First-principles data

crystal & space group & method & result \\
\hline
tetragonal AgBaSF & P4/nmm & r2SCAN+rVV10 & volume of the unit cell (Z = 2) 165.4 Å³ \\
Ca6ZrO8 & Fm-3m & DFT-r2SCAN & unit cell volume (Z = 4) 868.8 Å³ \\
monoclinic TaZrSi2PS & P21/m & DFT-r2SCAN & unit cell volume (Z = 2) 194.5 Å³ \\
monoclinic NiTa5 & P2/m & MACE-MPA-0 (machine-learned potential) & volume of the unit cell 101.9 Å³; number of formula units Z 1; volume per atom 16.99 Å³ \\
KMgBi & P4/nmm & RPBE & unit cell volume 218.6 Å³; number of atoms in the cell 6 \\
tetragonal Y2MgSiN4 & I-42m & r2SCAN+D3(BJ)-ATM & unit cell volume (Z = 2) 227.5 Å³ \\
HfPd2Si2 & I4/mmm & DFT-PBEsol & unit cell volume 153.8 Å³; number of formula units Z 2; volume per atom 15.38 Å³ \\
MnFe2Ni & P3m1 & MEAM (force field) & unit-cell volume 46.98 Å³; number of formula units Z 1 \\
monoclinic Al4CaSi2O11 & Cc & DFT-r2SCAN & cell volume V (Z = 4) 646.6 Å³; volume per atom 8.980 Å³ \\
monoclinic Zr3Sc6SO2 & C2/m & MACE-MPA-0 (machine-learned potential) & unit cell volume (24 atoms) 450.4 Å³ \\
monoclinic AuIrS4 & P2/m & DFT-PBEsol & unit cell volume 109.4 Å³; number of formula units Z 1 \\
orthorhombic silver niobium oxide & Pbcm & rVV10 & volume of the conventional unit cell 505.6 Å³; number of atoms in the cell 40; volume per atom 12.64 Å³ \\
orthorhombic ZnZr5ScSb & Pmm2 & r2SCAN+rVV10 & unit-cell volume (8 atoms) 170.7 Å³; volume per atom 21.34 Å³ \\
RbTbSeS & R3m & r2SCAN+rVV10 & unit cell volume (hexagonal axes, Z = 3) 343.8 Å³ \\
Ba2N & R-3m & DFT-PBEsol & cell volume V (hexagonal axes) 302.7 Å³; number of formula units Z 3 \\
monoclinic NiCoRuGe6 & C2/c & DFT-PBEsol & volume of the unit cell (36 atoms) 555.3 Å³ \\
orthorhombic Ni2Zr3Si3 & Cmcm & DFT-PBE & conventional cell volume (Z = 4) 502.4 Å³ \\
Ti2SnSSe5 & P3m1 & r2SCAN+D3(BJ) & unit cell volume 206.6 Å³; number of formula units Z 1; volume per atom 22.96 Å³ \\
monoclinic V3SbO9 & Cc & DFT-r2SCAN & unit cell volume 875.7 Å³; number of atoms in the cell 52 \\
MgAl2PbO6 & P-3m1 & rev-vdW-DF2 & conventional cell volume 115.6 Å³; number of atoms in the cell 10 \\
tetragonal Hf3Ge2 & P4/mbm & MACE-MPA-0 (machine-learned potential) & unit cell volume (10 atoms) 186.8 Å³ \\
orthorhombic WOTe7Br5 & Pcca & r2SCAN+rVV10 & cell volume V 1760 Å³; number of atoms in the cell 56 \\
orthorhombic yttrium(III) oxide & Pbcn & DFT-PBEsol & volume of the conventional unit cell (Z = 4) 276.6 Å³ \\
KCuWCl6 & F-43m & WC & volume of the conventional unit cell 832.3 Å³; number of atoms in the cell 36; volume per atom 23.12 Å³ \\
Ni2In-type InCu2 & - & SevenNet-l3i5 (machine-learned potential) & unit-cell volume 92.58 Å³; number of formula units Z 2 \\
delafossite LaCuO2 & R-3m & OFR2 & volume of the unit cell (hexagonal axes, Z = 3) 212.8 Å³; volume per atom 17.73 Å³ \\
trigonal Cu8Ag4Ni3Co & P3m1 & DFT-r2SCAN & volume of the conventional unit cell (Z = 1) 205.7 Å³ \\
2H-gallium(III) arsenide & - & rMS-RPBEl & volume of the unit cell (4 atoms) 93.73 Å³; volume per atom 23.43 Å³ \\
NiMnO2(OH)2 & Fdd2 & DFT-r2SCAN & unit cell volume 481.9 Å³; number of atoms in the cell 64 \\
orthorhombic Nb3Ta2N5 & Immm & DFT-r2SCAN & volume of the unit cell (20 atoms) 215.0 Å³; volume per atom 10.75 Å³ \\
In2GaAlO6 & Cm & SevenNet-0 (machine-learned potential) & unit cell volume 246.5 Å³; number of atoms in the cell 20; volume per atom 12.33 Å³ \\
orthorhombic rhodium sesquisulfide & Pbcn & DFT-PBE & unit cell volume 318.8 Å³; number of atoms in the cell 20 \\